Within r2SCAN, CaRh₆Sn₃Si (P6̄m2) is found to have a (ρλ)_max (worst transport axis) of 25.4 ×10⁻¹⁶ Ω m². Within r2SCAN, Y₃CuN (Cmcm) is found to have a (ρλ)_max (worst transport axis) of 124 ×10⁻¹⁶ Ω m² and a spin polarization P of the electric current of 7 %. Sr₂CrPt₃As₄ (P4̄m2) was studied in r2SCAN, where its (ρλ)_max (worst transport axis) equals 65.4 ×10⁻¹⁶ Ω m². CaAl₂Ge₂ (P6₃/mmc) was studied in r2SCAN, where its (ρλ)_max (worst transport axis) equals 123 ×10⁻¹⁶ Ω m². Within r2SCAN, HfTiPd4 (C2/m) is found to have a (ρλ)_max (worst transport axis) of 19.8 ×10⁻¹⁶ Ω m². Within r2SCAN, Sc₂SnGe (P2₁/m) is found to have a (ρλ)_max (worst transport axis) of 56.8 ×10⁻¹⁶ Ω m². Within r2SCAN, Zr₂IrZn (P2₁/m) is found to have a (ρλ)_max (worst transport axis) of 32.7 ×10⁻¹⁶ Ω m². AcPaNi₂Si₂ (P3̄m1) was studied in r2SCAN, where its (ρλ)_max (worst transport axis) equals 54.7 ×10⁻¹⁶ Ω m². LaGaGe (Cc) was studied in r2SCAN, where its (ρλ)_max (worst transport axis) equals 63.3 ×10⁻¹⁶ Ω m². CoCuAs (P4/nmm) was studied in r2SCAN, where its (ρλ)_max (worst transport axis) equals 16.3 ×10⁻¹⁶ Ω m² and its spin polarization P of the electric current equals 46 %. Within r2SCAN, Sc11Co4Al9 (Cmmm) is found to have a (ρλ)_max (worst transport axis) of 109 ×10⁻¹⁶ Ω m². Within r2SCAN, Sc₂TiAuO (P4/mmm) is found to have a (ρλ)_max (worst transport axis) of 38.5 ×10⁻¹⁶ Ω m². Within r2SCAN, ScAg₂Zn₆ (Immm) is found to have a (ρλ)_max (worst transport axis) of 14.7 ×10⁻¹⁶ Ω m². Within r2SCAN, Mg4TiNb3N8 (R-3m) is found to have a (ρλ)_max (worst transport axis) of 36.5 ×10⁻¹⁶ Ω m². Within r2SCAN, ZrCuGa₂ (P4/mmm) is found to have a (ρλ)_max (worst transport axis) of 17.0 ×10⁻¹⁶ Ω m². Ti₂Pd₃Au (P4mm) was studied in r2SCAN, where its (ρλ)_max (worst transport axis) equals 33.9 ×10⁻¹⁶ Ω m². Sc₅Bi₂Sb₂ (Cmce) was studied in r2SCAN, where its (ρλ)_max (worst transport axis) equals 63.6 ×10⁻¹⁶ Ω m² and its spin polarization P of the electric current equals 45 %. Within r2SCAN, Rh₃PdB₂ (Pm) is found to have a (ρλ)_max (worst transport axis) of 14.3 ×10⁻¹⁶ Ω m². CaIn₁₅Sn₄ (P4/mmm) was studied in r2SCAN, where its (ρλ)_max (worst transport axis) equals 15.9 ×10⁻¹⁶ Ω m². Ni15PdAl4 (P4/mmm) was studied in r2SCAN, where its (ρλ)_max (worst transport axis) equals 21.5 ×10⁻¹⁶ Ω m² and its spin polarization P of the electric current equals 19 %. Ba₃Au₄Sb₂ (C2/m) was studied in r²SCAN+rVV10, where its (ρλ)_max (worst transport axis) equals 526 ×10⁻¹⁶ Ω m². Zr₃GeO (Cmcm) was studied in r2SCAN, where its (ρλ)_max (worst transport axis) equals 49.3 ×10⁻¹⁶ Ω m². Within r2SCAN, YCuAs₂ (P4/nmm) is found to have a (ρλ)_max (worst transport axis) of 311 ×10⁻¹⁶ Ω m². TaMo2Cr (P4mm) was studied in r2SCAN, where its (ρλ)_max (worst transport axis) equals 12.6 ×10⁻¹⁶ Ω m². Within r²SCAN+rVV10, Ag₄Cl₆F (C2) is found to have a (ρλ)_max (worst transport axis) of 74.5 ×10⁻¹⁶ Ω m². SrFeF₆ (R3̄m) was studied in r²SCAN+U, where its (ρλ)_max (worst transport axis) equals 50.0 ×10⁻¹⁶ Ω m² and its spin polarization P of the electric current equals 100 %. Within r2SCAN, Nb₄CrRu₃ (P4/mmm) is found to have a (ρλ)_max (worst transport axis) of 15.2 ×10⁻¹⁶ Ω m² and a spin polarization P of the electric current of -3 %. CaRuGe (P4/nmm) was studied in r2SCAN, where its (ρλ)_max (worst transport axis) equals 118 ×10⁻¹⁶ Ω m². Within r2SCAN, Nb₂Rh₉Cu (P4/mmm) is found to have a (ρλ)_max (worst transport axis) of 13.6 ×10⁻¹⁶ Ω m². BaCo₂Al₅ (Immm) was studied in r2SCAN, where its (ρλ)_max (worst transport axis) equals 52.4 ×10⁻¹⁶ Ω m². Within r²SCAN+rVV10, K₂CuCrSe₄ (Fddd) is found to have a (ρλ)_max (worst transport axis) of 800 ×10⁻¹⁶ Ω m² and a spin polarization P of the electric current of 100 %. MoCrRh₂ (I4/mmm) was studied in r2SCAN, where its (ρλ)_max (worst transport axis) equals 11.6 ×10⁻¹⁶ Ω m².